Simulation summary

- carborundum (space group Pm): PBE heat of formation 0.46 eV per atom; vs experimental value: SiC (β, cubic, F-43m): formation enthalpy -65.3 kJ/mol, or -0.338 eV/atom (298 K)
- NaLi4 (space group I4/mmm): r2SCAN heat of formation 0.02 eV per atom
- Cs2Fe2O3Se (space group P63mc): r2SCAN heat of formation -1.59 eV per atom
- Ba3Si4B4O17 (space group P-1): r2SCAN heat of formation -2.99 eV per atom
- Pb4Er4HgS11 (space group C2/m): PBEsol heat of formation -1.29 eV per atom
- LaUSb2S2 (space group P4/nmm): r2SCAN heat of formation -1.56 eV per atom
- CoTiAl3 (space group P3m1): PBEsol heat of formation -0.29 eV per atom
- ScTaB4 (space group Pmmm): PBE heat of formation -0.90 eV per atom
- MgBe2B2 (space group P-3m1): r2SCAN heat of formation 0.49 eV per atom
- Ca2RuO3Cl (space group Pmc21): r2SCAN+rVV10 heat of formation -2.21 eV per atom
- VCrBeB2 (space group P42/mnm): r2SCAN heat of formation -0.47 eV per atom
- MnCrO(PO4) (space group C2/c): r2SCAN+U heat of formation -2.40 eV per atom
- Li2TaNbO6 (space group R3): r2SCAN+rVV10 heat of formation -2.91 eV per atom
- MgZnNF (space group Imma): HSE06 heat of formation -1.44 eV per atom
- wolframite-type nickel(II) molybdate: r2SCAN+U heat of formation -1.74 eV per atom; vs experimental value: NiMoO4 (C2/m): formation enthalpy -251.3 kcal/mol, or -1.816 eV/atom (298 K)
- scandium digermanate (space group C2/c): r2SCAN heat of formation -2.74 eV per atom
- LiTl2O2F3 (space group R-3m): r2SCAN+rVV10 heat of formation -1.65 eV per atom
- skutterudite LaOs4Sb12: r2SCAN heat of formation -0.26 eV per atom
- sodium ferrite (space group I-42d): r2SCAN heat of formation -1.78 eV per atom; vs experimental value: NaFeO2 (orthorhombic, Pna21): formation enthalpy -698.3 kJ/mol (298 K)
- MgHgIn (space group I4mm): r2SCAN heat of formation -0.10 eV per atom
- ZrBeB (space group Imma): r2SCAN+rVV10 heat of formation -0.66 eV per atom
- Na3CoH6 (space group Fm-3m): r2SCAN heat of formation -0.29 eV per atom
- barium titanium oxide (space group P63mc): r2SCAN heat of formation -3.38 eV per atom; vs experimental value: BaTiO3 (P4mm): formation enthalpy -1659.8 kJ/mol, or -3.4405 eV/atom (298 K)
- Rh2PtNi (space group P3m1): PBEsol heat of formation 0.06 eV per atom